DFT results

Task: estimate the r2SCAN result for HfCuGe (I4/mmm, tetragonal).
Answer: root-mean-square displacement of Hf along one axis at 298 K 0.062 angstrom, root-mean-square displacement of Cu along one axis at 298 K 0.084 angstrom and root-mean-square displacement of Ge along one axis at 298 K 0.065 angstrom

Task: estimate the r2SCAN result for Cd2BeO3 (Cmc21, orthorhombic).
Answer: root-mean-square displacement of Cd along one axis at 298 K 0.097 angstrom, root-mean-square displacement of Be along one axis at 298 K 0.082 angstrom and root-mean-square displacement of O along one axis at 298 K 0.092 angstrom

Task: estimate the r2SCAN result for BaPd (Cmcm).
Answer: root-mean-square displacement of Ba along one axis at 298 K 0.126 angstrom and root-mean-square displacement of Pd along one axis at 298 K 0.144 angstrom

Task: estimate the r2SCAN result for BaZnTe2O7 (Ama2, orthorhombic).
Answer: root-mean-square displacement of Ba along one axis at 298 K 0.090 angstrom, root-mean-square displacement of Zn along one axis at 298 K 0.080 angstrom, root-mean-square displacement of Te along one axis at 298 K 0.070 angstrom and root-mean-square displacement of O along one axis at 298 K 0.093 angstrom

Q: What does r2SCAN give for ZnPdTeO6 (P-31c, trigonal)?
A: The root-mean-square displacement of Zn along one axis at 298 K is 0.085 angstrom, the root-mean-square displacement of Pd along one axis at 298 K is 0.056 angstrom, the root-mean-square displacement of Te along one axis at 298 K is 0.057 angstrom and the root-mean-square displacement of O along one axis at 298 K is 0.075 angstrom.

Q: What does r2SCAN give for Ba3HfF10 (Cmcm, orthorhombic)?
A: The root-mean-square displacement of Ba along one axis at 298 K is 0.099 angstrom, the root-mean-square displacement of Hf along one axis at 298 K is 0.078 angstrom and the root-mean-square displacement of F along one axis at 298 K is 0.127 angstrom.

Task: estimate the r²SCAN+U result for Sr2Cr3O8 (P-1, triclinic).
Answer: root-mean-square displacement of Sr along one axis at 298 K 0.081 angstrom, root-mean-square displacement of Cr along one axis at 298 K 0.069 angstrom and root-mean-square displacement of O along one axis at 298 K 0.084 angstrom

Q: What does r²SCAN+U give for Ba4MnSb3O12 (Im-3m, cubic)?
A: The root-mean-square displacement of Ba along one axis at 298 K is 0.080 angstrom, the root-mean-square displacement of Mn along one axis at 298 K is 0.072 angstrom, the root-mean-square displacement of Sb along one axis at 298 K is 0.054 angstrom and the root-mean-square displacement of O along one axis at 298 K is 0.093 angstrom.

Q: What does r²SCAN+U give for ordered K2.5Na0.5CeS3O12 (C2/m, monoclinic)?
A: The root-mean-square displacement of K along one axis at 298 K is 0.148 angstrom, the root-mean-square displacement of Na along one axis at 298 K is 0.118 angstrom, the root-mean-square displacement of Ce along one axis at 298 K is 0.088 angstrom, the root-mean-square displacement of S along one axis at 298 K is 0.094 angstrom and the root-mean-square displacement of O along one axis at 298 K is 0.123 angstrom.

Task: estimate the r²SCAN+rVV10 result for Ag2HgSnS4 (I-42m, tetragonal).
Answer: root-mean-square displacement of Ag along one axis at 298 K 0.231 angstrom, root-mean-square displacement of Hg along one axis at 298 K 0.192 angstrom, root-mean-square displacement of Sn along one axis at 298 K 0.118 angstrom and root-mean-square displacement of S along one axis at 298 K 0.156 angstrom

Q: What does r²SCAN+U give for Ba2FeRuO6 (Fm-3m, cubic)?
A: The root-mean-square displacement of Ba along one axis at 298 K is 0.070 angstrom, the root-mean-square displacement of Fe along one axis at 298 K is 0.069 angstrom, the root-mean-square displacement of Ru along one axis at 298 K is 0.051 angstrom and the root-mean-square displacement of O along one axis at 298 K is 0.079 angstrom.

Task: estimate the r2SCAN result for NaCN2H (Pbcm, orthorhombic).
Answer: root-mean-square displacement of Na along one axis at 298 K 0.135 angstrom, root-mean-square displacement of C along one axis at 298 K 0.120 angstrom, root-mean-square displacement of N along one axis at 298 K 0.139 angstrom and root-mean-square displacement of H along one axis at 298 K 0.223 angstrom

Q: What does r²SCAN+U give for NiIrF6 (R-3, rhombohedral)?
A: The root-mean-square displacement of Ni along one axis at 298 K is 0.085 angstrom, the root-mean-square displacement of Ir along one axis at 298 K is 0.076 angstrom and the root-mean-square displacement of F along one axis at 298 K is 0.109 angstrom.

Q: What does r²SCAN+rVV10 give for ZrSnSeS3 (Pmn21, orthorhombic)?
A: The root-mean-square displacement of Zr along one axis at 298 K is 0.133 angstrom, the root-mean-square displacement of Sn along one axis at 298 K is 0.130 angstrom, the root-mean-square displacement of Se along one axis at 298 K is 0.112 angstrom and the root-mean-square displacement of S along one axis at 298 K is 0.112 angstrom.

Task: estimate the r²SCAN+U result for CaTiF5 (C2/c, monoclinic).
Answer: root-mean-square displacement of Ca along one axis at 298 K 0.088 angstrom, root-mean-square displacement of Ti along one axis at 298 K 0.079 angstrom and root-mean-square displacement of F along one axis at 298 K 0.145 angstrom

Q: What does r2SCAN give for CdP2 (Pna21)?
A: The root-mean-square displacement of Cd along one axis at 298 K is 0.110 angstrom and the root-mean-square displacement of P along one axis at 298 K is 0.094 angstrom.

Task: estimate the r²SCAN+U result for CaFe2Ti2(PO4)6 (R3, rhombohedral).
Answer: root-mean-square displacement of Ca along one axis at 298 K 0.132 angstrom, root-mean-square displacement of Fe along one axis at 298 K 0.071 angstrom, root-mean-square displacement of Ti along one axis at 298 K 0.071 angstrom, root-mean-square displacement of P along one axis at 298 K 0.070 angstrom and root-mean-square displacement of O along one axis at 298 K 0.102 angstrom

Task: estimate the r²SCAN+rVV10 result for K2PtAs2 (Cmcm, orthorhombic).
Answer: root-mean-square displacement of K along one axis at 298 K 0.158 angstrom, root-mean-square displacement of Pt along one axis at 298 K 0.143 angstrom and root-mean-square displacement of As along one axis at 298 K 0.133 angstrom

Q: What does r2SCAN give for Na2ZnS2 (Ibam)?
A: The root-mean-square displacement of Na along one axis at 298 K is 0.162 angstrom, the root-mean-square displacement of Zn along one axis at 298 K is 0.120 angstrom and the root-mean-square displacement of S along one axis at 298 K is 0.122 angstrom.

Task: estimate the r2SCAN result for Sc2Rh4ZnGa (P4/mmm).
Answer: root-mean-square displacement of Sc along one axis at 298 K 0.071 angstrom, root-mean-square displacement of Rh along one axis at 298 K 0.068 angstrom, root-mean-square displacement of Zn along one axis at 298 K 0.075 angstrom and root-mean-square displacement of Ga along one axis at 298 K 0.073 angstrom

Task: estimate the r2SCAN result for Ca4GeN4 (P21/c, monoclinic).
Answer: root-mean-square displacement of Ca along one axis at 298 K 0.083 angstrom, root-mean-square displacement of Ge along one axis at 298 K 0.064 angstrom and root-mean-square displacement of N along one axis at 298 K 0.084 angstrom

Task: estimate the r2SCAN result for ordered Mg0.5Zn0.5O (P3m1, trigonal).
Answer: root-mean-square displacement of Mg along one axis at 298 K 0.079 angstrom, root-mean-square displacement of Zn along one axis at 298 K 0.083 angstrom and root-mean-square displacement of O along one axis at 298 K 0.081 angstrom

Q: What does r²SCAN+U give for Ba3Fe2O6 (I4/mmm)?
A: The root-mean-square displacement of Ba along one axis at 298 K is 0.078 angstrom, the root-mean-square displacement of Fe along one axis at 298 K is 0.070 angstrom and the root-mean-square displacement of O along one axis at 298 K is 0.089 angstrom.

Q: What does r²SCAN+rVV10 give for InCl3 (C2/m)?
A: The root-mean-square displacement of In along one axis at 298 K is 0.139 angstrom and the root-mean-square displacement of Cl along one axis at 298 K is 0.154 angstrom.